Calculated properties

compound & space group & theory & theoretical direct band gap [eV] & theoretical fundamental gap including spin–orbit effects [eV] & theoretical direct band gap with SOC [eV] \\
\hline
Cs3LaI6 & P42/m & hybrid DFT (HSE06) & 4.27 & 3.94 & 3.94 \\